DFT results

cubic TiCoBi [F-43m, cubic] / r2SCAN / rms displacement along one axis at 298 K (Ti): 0.074 Å / rms displacement along one axis at 298 K (Co): 0.071 Å / rms displacement along one axis at 298 K (Bi): 0.068 Å
rhombohedral KSmSe$_2$ [R-3m, rhombohedral] / r²SCAN+rVV10 / rms displacement along one axis at 298 K (K): 0.126 Å / rms displacement along one axis at 298 K (Sm): 0.093 Å / rms displacement along one axis at 298 K (Se): 0.097 Å
hexagonal CuAuGa$_2$O$_4$ [P-6m2, hexagonal] / r2SCAN / rms displacement along one axis at 298 K (Cu): 0.099 Å / rms displacement along one axis at 298 K (Au): 0.073 Å / rms displacement along one axis at 298 K (Ga): 0.064 Å / rms displacement along one axis at 298 K (O): 0.069 Å
cubic Cs$_2$CrF$_6$ [Fm-3m, cubic] / r²SCAN+U / rms displacement along one axis at 298 K (Cs): 0.165 Å / rms displacement along one axis at 298 K (Cr): 0.146 Å / rms displacement along one axis at 298 K (F): 0.180 Å
tetragonal Ag$_5$(PO$_4$)Se [P4/nmm, tetragonal] / r2SCAN / rms displacement along one axis at 298 K (Ag): 0.134 Å / rms displacement along one axis at 298 K (P): 0.091 Å / rms displacement along one axis at 298 K (O): 0.111 Å / rms displacement along one axis at 298 K (Se): 0.107 Å
orthorhombic Lu$_2$GeO$_5$ [Pnma, orthorhombic] / r2SCAN / rms displacement along one axis at 298 K (Lu): 0.062 Å / rms displacement along one axis at 298 K (Ge): 0.056 Å / rms displacement along one axis at 298 K (O): 0.074 Å
NbSe3 [P21/m] / r²SCAN+rVV10 / rms displacement along one axis at 298 K (Nb): 0.077 Å / rms displacement along one axis at 298 K (Se): 0.087 Å
tetragonal Cs$_3$NiF$_7$ [P4/mbm, tetragonal] / r²SCAN+U / rms displacement along one axis at 298 K (Cs): 0.154 Å / rms displacement along one axis at 298 K (Ni): 0.115 Å / rms displacement along one axis at 298 K (F): 0.165 Å